Compound  Space group  Case  Functional  Remark  Result
L12 ZrIr₃  -  -  r2SCAN  -  electron-phonon coupling strength 0.32; Σλ_ν/λ for the three lowest phonon branches (ν = 1–3) 22 %; critical temperature for superconductivity 0.00 K; anisotropic superconducting transition temperature 0.00 K; γ (with electron-phonon mass enhancement) 7.2 mJ/(K² mol of formula units); N(EF) for both spins 0.58 per eV per atom
half-Heusler MgPdSb  No. 216  gap: HSE06, wavelength: 365, period: 100, width: 30, height: 200  Meep, on r²SCAN  -  extinction ratio of the wire-grid polariser at a wavelength of 365 nm 51.3 dB; wire-grid transmission for the passed polarisation at 365 nm 55 %
Sc(SeO3)Br  Pnma  -  r2SCAN  -  V/N 17.0 Å3/atom
magnesium beryllium phosphide (MgBe₂P₂)  No. 164  p-type carriers  HSE06 with spin–orbit coupling  -  thermopower at 300 K for a doping level of 1e+18 cm⁻³ 482 μV K⁻¹; thermopower at 300 K for a doping level of 1e+19 cm⁻³ 293 μV K⁻¹; thermopower at 300 K for a doping level of 1e+20 cm⁻³ 133 μV K⁻¹; thermopower at 300 K for a doping level of 1e+21 cm⁻³ 35 μV K⁻¹
HoKSe2  R-3m  -  HSE06  -  magnetic moment 1.00 Bohr magnetons per atom
ZnBe₄SSe₄  No. 119  -  r2SCAN  -  electron band mass 0.42 m0
Y2Ni3Si5  Ibam  Ni and Si on each other's sites, charge: 0  r2SCAN  -  antisite pair formation energy (nearby sites) 1.18 eV
yttrium aluminum oxide (Y₄Al₄O₁₁)  No. 6  -  r²SCAN with spin–orbit coupling  -  spin-orbit-induced spin splitting in the valence band 0.00 meV; spin-orbit-induced spin splitting in the conduction band 14 meV; spin-splitting parameter α of the conduction band 0.10 eV Å
intermetallic Ag₄Zn₃Al  No. 123  -  r2SCAN  -  Fermi-level density of states 0.22 per eV per atom
palladium bismuth selenide (Pd₃Bi₂Se₂)  No. 199  -  r2SCAN  -  heat of formation -0.37 eV/atom
intermetallic BaPt₂Cd₄  No. 136  -  r2SCAN  -  optical dielectric constant (real part, 633 nm) -9.4; ε2 at 633 nm 18
intermetallic RuPt₂Cd  No. 123  -  PBEsol  -  V/N 15.4 Å3/atom
BaHf(BO3)2  R-3c  at 300 K  r2SCAN  -  50% thermal conductivity accumulation frequency at 100 nm grain size 67 1/cm; 90% thermal conductivity accumulation frequency at 100 nm grain size 238 1/cm
cesium gold sulfide (CsAu₃S₂)  No. 164  p-type carriers  HSE06 with spin–orbit coupling  -  thermopower at 900 K for a doping level of 1e+18 cm⁻³ 637 μV K⁻¹; thermopower at 900 K for a doping level of 1e+19 cm⁻³ 440 μV K⁻¹; thermopower at 900 K for a doping level of 1e+20 cm⁻³ 248 μV K⁻¹; thermopower at 900 K for a doping level of 1e+21 cm⁻³ 96 μV K⁻¹
Eu₂SiS₄  No. 11  -  r2SCAN  -  ⟨q_Bader⟩(Eu) 1.53 e; ⟨q_Bader⟩(Si) 2.70 e; ⟨q_Bader⟩(S) -1.44 e
ordered Sn₀.₇₅Ge₀.₂₅Te  No. 160  -  r²SCAN+rVV10  -  heat of formation -0.21 eV/atom
PrNi4B  P6/mmm  (10-11) surface, ending in Pr over Ni  r2SCAN  -  electron work function 2.85 eV
ordered CdGe₀.₅Si₀.₅As₂  No. 82  -  r²SCAN with spin–orbit coupling  The undoped crystal's own electrons and holes change the coefficient by 10 μV/K or more up to 10¹⁸ per cm³ at 900 K, and the second set's often at heavier doping and lower temperature too. Those values hang on the gap, and on giving electrons and holes the same relaxation time. r2SCAN usually makes a gap too narrow. HSE06 gives these bands a gap of 1.01 eV  intrinsic Seebeck coefficient at 600 K with DOS scattering -516 μV K⁻¹; intrinsic Seebeck coefficient at 900 K with DOS scattering -334 μV K⁻¹
yttrium tantalum indium carbide (Y₄Ta₂In₃C₃)  No. 15  -  r2SCAN  -  Y-4d N(EF) per eV per Y atom 0.45; Ta-5d N(EF) per eV per Ta atom 0.57; In-5s N(EF) per eV per In atom 0.040; In-5p N(EF) per eV per In atom 0.24; C-2p N(EF) per eV per C atom 0.098
Ti₂SiN₄  No. 74  -  r2SCAN  -  mass per unit volume 4.27 g/cm³; decomposition energy (negative if stable) 114 meV per atom; E_coh per atom 6.19 eV/atom
chromium molybdenum sulfide (CrMoS₄)  No. 187  -  r²SCAN+rVV10  -  largest on-site spin moment (sphere-integrated) 1.65 μB
Sr3Mn2ScO9  P-3m1  -  r²SCAN+U  -  Mn–O nearest-neighbor distance 1.85 angstrom; Sc–O nearest-neighbor distance 2.05 angstrom; Sr–O nearest-neighbor distance 2.72 angstrom
intermetallic CoCu  No. 129  (100) facet, 5.4 Å film  PBEsol  -  electron work function 4.82 eV
Lu  No. 166  -  r2SCAN  -  avg. Bader vol. (Lu) 28.9 Å³
intermetallic Y₂TaPd₉  No. 123  -  r2SCAN  -  mass per unit volume 11.07 g/cm³; decomposition energy (negative if stable) -6 meV per atom; E_coh per atom 5.19 eV/atom; electronic DOS g(EF) 0.13 per eV per atom
C₄₀H₂₈MnN₂O₆  No. 2  -  r²SCAN+rVV10  -  magnetization 0.079 T
half-Heusler TaRuSb  -  Ru-site vacancy, in the growth that favours it most  r²SCAN with HSE06 band edges  -  energy of formation for net charge +2 with the electron chemical potential at the VBM 1.07 eV; energy of formation for net charge +1 with the electron chemical potential at the VBM 2.35 eV; energy of formation for net charge 0 with the electron chemical potential at the VBM 3.63 eV
CsTiPSe₅  No. 2  -  r²SCAN+rVV10  -  heat of formation -0.92 eV/atom
C₇H₆Cl₂N₂S  No. 2  -  r²SCAN+rVV10 shifted to the HSE06 gap  -  lowest photon energy with direct absorption coefficient α_dir ≥ 1 μm⁻¹ 4.34 eV; calculated energy difference ΔE (absorption onset minus band gap) 0.18 eV; lowest photon energy with direct absorption coefficient α_dir ≥ 10 μm⁻¹ 4.44 eV; coefficient of direct absorption for 589 nm light 0.00 per μm; ideal solar cell efficiency η (thickness L = 0.5 μm, direct absorption) 0.0 %
cobalt ruthenium sulfide (Co₃RuS₈)  No. 148  -  r²SCAN with spin–orbit coupling  -  cobalt orbital moment m_orb for S ∥ c 0.028 μB; ruthenium orbital moment m_orb for S ∥ c 0.001 μB; orbital moment of Co for a-axis magnetisation 0.030 μB
barium zirconium sulfide (Ba₃Zr₂S₇)  No. 136  at 300 K  r²SCAN+rVV10  -  cutoff frequency for 50% of the phonon heat transport 101 1/cm; cutoff frequency for 90% of the phonon heat transport 211 1/cm
Ruddlesden–Popper Ca₃Mn₂O₇  No. 36  -  r²SCAN+U  -  hull distance 5 meV per atom; mass per unit volume 4.28 g/cm³